DFT results

r2SCAN predicts that hexagonal intermetallic Ti<sub>2</sub>PdCuGa<sub>2</sub> [P-6m2] has a heat of formation of -0.51 eV per atom. r2SCAN+rVV10 predicts that thiogallate-type CdAl<sub>2</sub>S<sub>4</sub> has a heat of formation of -1.15 eV per atom. LDA gives orthorhombic intermetallic TiTa [Pmmn] (remark: doubtful: it includes the strain energy of another functional's geometry) a heat of formation of 0.08 eV per atom. r2SCAN gives sulvanite-type Cu<sub>3</sub>VTe<sub>4</sub> [P-43m] a heat of formation of -0.30 eV per atom. r2SCAN gives hexagonal intermetallic Pd<sub>2</sub>Sn<sub>3</sub> [P6<sub>3</sub>/mmc] a heat of formation of -0.40 eV per atom. r2SCAN+U gives monoclinic FeSn<sub>2</sub>SbO<sub>8</sub> [P2] a heat of formation of -1.81 eV per atom. r2SCAN+rVV10 predicts that triclinic Pb<sub>5</sub>H<sub>2</sub>Cl<sub>12</sub> [P-1] has a heat of formation of -1.22 eV per atom. r2SCAN gives Co7Ir [Fm-3m] a heat of formation of 0.01 eV per atom. rVV10 predicts that trigonal GeSc<sub>4</sub>STe<sub>6</sub> [P-3m1] has a heat of formation of -1.06 eV per atom. PBEsol predicts that PbSiO4 [P2/c] has a heat of formation of -1.81 eV per atom. r2SCAN predicts that monoclinic Ge<sub>2</sub>WO<sub>5</sub> [P2<sub>1</sub>/c] has a heat of formation of -1.73 eV per atom. Experimentally, ZnSiP2 (I-42d) has a formation enthalpy of -0.321 eV/atom. r2SCAN predicts that chalcopyrite ZnSiP2 [I-42d] has a heat of formation of -0.40 eV per atom. r2SCAN gives tetragonal intermetallic Zr<sub>5</sub>ZnAl<sub>4</sub> [P4/mmm] a heat of formation of -0.44 eV per atom. r2SCAN predicts that triclinic LiAl(PO<sub>4</sub>)F [P-1] has a heat of formation of -2.97 eV per atom. r2SCAN+rVV10 gives MgSc2Te4 [R-3m] a heat of formation of -1.27 eV per atom. r2SCAN+rVV10 gives rhombohedral tin antimonide Sn<sub>3</sub>Sb<sub>4</sub> [R-3m] a heat of formation of 0.01 eV per atom.